Rb2HgF4 [#38]
functional: HSE06
volume of the conventional unit cell (Z = 2): 274.1 Å³

Fe11Si5 [#221]
functional: r²SCAN
unit-cell volume (16 atoms): 169.6 Å³

V8CrMo [C2/m]
functional: PBEsol
cell volume V (20 atoms): 259.2 Å³
volume per atom: 12.96 Å³

Y4TiAl5 [P4/mmm]
functional: r²SCAN
cell volume (10 atoms): 219.2 Å³